DFT results

When Ga2SZr4 (Pbam, no. 55) is calculated with r2SCAN, the volume of the unit cell is 290.5 Å³ and the number of formula units Z is 2. We ran PBE on Cs2SrMgBi2 (Pccm) and found that its volume of the unit cell (Z = 2) is 545.2 Å³. When Al3FeCo2Ni2 (I4mm) is calculated with MACE-MPA-0 (machine-learned potential), the volume of the unit cell (16 atoms) is 189.7 Å³ and the volume per atom is 11.86 Å³. When In2NTi2 (R-3m, no. 166) is calculated with r2SCAN, the volume of the unit cell (hexagonal axes, 15 atoms) is 247.2 Å³. When Nb2SnSe6 (C2/m) is calculated with r2SCAN+rVV10, the volume of the unit cell is 433.6 Å³ and the number of atoms in the cell is 18. When CoCuNb2 (I4/mmm, no. 139) is calculated with r2SCAN+rVV10, the volume of the unit cell is 228.3 Å³ and the number of atoms in the cell is 16. When BaSr3Mg2As4 (Cm) is calculated with LDA, the volume of the unit cell is 567.5 Å³ and the number of formula units Z is 2. We ran PBEsol on GeInS4Sb (I-4m2, no. 119) and found that its volume of the unit cell is 304.4 Å³ and its number of atoms in the cell is 14. We ran PBEsol on As2SSc6 (C2/m, no. 12) and found that its volume of the unit cell is 353.8 Å³ and its number of atoms in the cell is 18. When PbGe2SiO8 (P3m1) is calculated with PBEsol, the volume of the unit cell is 269.3 Å³ and the number of formula units Z is 1. When orthorhombic perovskite lanthanum yttriate is calculated with r2SCAN, the volume of the unit cell (Z = 4) is 305.4 Å³. When InZnZr2 (Pmmm, no. 47) is calculated with LDA, the volume of the unit cell is 76.07 Å³, the number of formula units Z is 1 and the volume per atom is 19.02 Å³.